We ran DFT (r2SCAN) on La<sub>2</sub>NCl (#166) and found that its cell volume (hexagonal axes) is 264.2 Å³, its number of atoms in the cell is 12 and its volume per atom is 22.02 Å³.
When Hg<sub>3</sub>(BH<sub>4</sub>)<sub>2</sub>Te<sub>2</sub> (#5) is calculated with r2SCAN+rVV10, the cell volume V (Z = 4) is 939.0 Å³.
We ran PET-MAD-S 1.6 (machine-learned potential) on strontium fluorosilicate (SrSiF<sub>6</sub>) (#148) (remark: doubtful: it relaxed to a cell whose proportions differ from the given one's by over 8%) and found that its cell volume V (hexagonal axes) is 329.6 Å³ and its number of atoms in the cell is 24.
When PClF<sub>2</sub> (#11) is calculated with r2SCAN+rVV10, the cell volume (Z = 2) is 158.2 Å³ and the volume per atom is 19.78 Å³.
We ran DFT (PBEsol) on TiMo<sub>3</sub>N<sub>4</sub> (#12) and found that its unit-cell volume is 155.1 Å³, its number of atoms in the cell is 16 and its volume per atom is 9.691 Å³.
We ran hybrid DFT (HSE06) on BaMg<sub>2</sub>Ag<sub>4</sub> (#139) and found that its conventional cell volume (Z = 2) is 321.5 Å³.
We ran hybrid DFT (HSE06) on HfV<sub>3</sub>Ga<sub>2</sub>C<sub>2</sub> (#156) and found that its unit-cell volume is 101.6 Å³, its number of atoms in the cell is 8 and its volume per atom is 12.70 Å³.
When Ca<sub>2</sub>Ru<sub>2</sub>BC (#99) is calculated with PET-MAD-S 1.6 (machine-learned potential), the cell volume V (6 atoms) is 118.0 Å³.
When La3B2N5 (P21/c) is calculated with DFT (r2SCAN), the unit cell volume is 1097 Å³, the number of atoms in the cell is 80 and the volume per atom is 13.71 Å³.
We ran PET-MAD-S 1.6 (machine-learned potential) on SrPtGe3 (Fmm2) and found that its volume of the unit cell is 413.4 Å³ and its number of formula units Z is 4.
When Co<sub>15</sub>Ni<sub>2</sub>Pd (#162) is calculated with DFT (r2SCAN), the unit cell volume is 201.4 Å³ and the number of atoms in the cell is 18.
We ran AM05 on potassium cesium antimonide (CsK<sub>2</sub>Sb) (#225) and found that its unit-cell volume (Z = 4) is 644.0 Å³.
We ran r2SCAN+rVV10 on In<sub>2</sub>ZrI<sub>6</sub> (#148) and found that its volume of the conventional unit cell (hexagonal axes, Z = 3) is 1080 Å³ and its volume per atom is 39.99 Å³.
We ran PET-MAD-S 1.6 (machine-learned potential) on Cs<sub>2</sub>CaI<sub>2</sub>Cl<sub>2</sub> (#139) and found that its unit cell volume is 651.1 Å³, its number of formula units Z is 2 and its volume per atom is 46.51 Å³.
When Be<sub>2</sub>Si<sub>2</sub>P<sub>3</sub>As (#5) is calculated with N12, the unit cell volume is 264.1 Å³, the number of atoms in the cell is 16 and the volume per atom is 16.50 Å³.
We ran DFT (PBE) on KYS<sub>2</sub> (#166) and found that its volume of the unit cell (hexagonal axes, 12 atoms) is 314.1 Å³.
When In<sub>2</sub>GaAsP<sub>2</sub> (#9) is calculated with DFT (PBEsol), the unit-cell volume (Z = 4) is 583.6 Å³.
We ran r2SCAN+D3(BJ) on Mg<sub>2</sub>Al<sub>2</sub>Se<sub>3</sub>Te<sub>2</sub> (#164) and found that its conventional cell volume is 232.1 Å³ and its number of formula units Z is 1.
When molybdenum tris(metaphosphate) (MoP<sub>3</sub>O<sub>9</sub>) (#9) is calculated with r2SCAN+U, the unit cell volume (52 atoms) is 692.6 Å³.
We ran MACE-MPA-0 (machine-learned potential) on Cu<sub>3</sub>PdNi<sub>4</sub> (#166) and found that its volume of the conventional unit cell (hexagonal axes) is 285.8 Å³ and its number of formula units Z is 3.
We ran PET-OMAD-S (machine-learned potential) on MgCdZn<sub>2</sub>Te<sub>4</sub> (#38) and found that its unit cell volume is 520.0 Å³ and its number of formula units Z is 2.
We ran DFT (r2SCAN) on Ca<sub>3</sub>TiTa<sub>3</sub>N<sub>8</sub> (#166) and found that its unit-cell volume (hexagonal axes) is 561.1 Å³, its number of atoms in the cell is 45 and its volume per atom is 12.47 Å³.
We ran hybrid DFT (HSE06) on Li<sub>2</sub>SiTe<sub>3</sub> (#44) and found that its unit cell volume is 351.2 Å³, its number of atoms in the cell is 12 and its volume per atom is 29.26 Å³.
We ran PET-OMAD-S+D3(BJ) (machine-learned potential) on MoW<sub>3</sub>O<sub>8</sub> (#187) and found that its unit cell volume is 135.9 Å³ and its number of formula units Z is 1.
We ran DFT (r2SCAN) on KNa<sub>2</sub>Cu<sub>2</sub>AgP<sub>2</sub> (#164) and found that its unit cell volume is 499.4 Å³ and its number of formula units Z is 3.
We ran hybrid DFT (HSE06) on AuCuInGaTe4 (I-4) and found that its volume of the unit cell is 484.9 Å³, its number of formula units Z is 2 and its volume per atom is 30.31 Å³.
We ran DFT (PBEsol) on Co<sub>2</sub>AgCu (#10) and found that its unit cell volume is 49.24 Å³, its number of atoms in the cell is 4 and its volume per atom is 12.31 Å³.
When Li<sub>3</sub>Lu<sub>3</sub>AlSi<sub>2</sub> (#189) is calculated with DFT (r2SCAN), the unit cell volume (9 atoms) is 174.8 Å³ and the volume per atom is 19.42 Å³.
When BaSrCaMoO6 (F-43m) is calculated with DFT (PBE), the volume of the unit cell is 591.0 Å³, the number of atoms in the cell is 40 and the volume per atom is 14.78 Å³.
When Cs<sub>2</sub>Rb<sub>2</sub>KCuBi<sub>2</sub> (#166) is calculated with MACE-MPA-0 (machine-learned potential), the cell volume (hexagonal axes) is 1067 Å³ and the number of formula units Z is 3.
When CaH<sub>2</sub>F<sub>4</sub> (#70) is calculated with DFT (r2SCAN), the volume of the conventional unit cell is 589.4 Å³, the number of atoms in the cell is 56 and the volume per atom is 10.53 Å³.
When InSbSSe2 (P3m1) is calculated with r2SCAN+rVV10, the unit cell volume is 127.2 Å³, the number of formula units Z is 1 and the volume per atom is 25.44 Å³.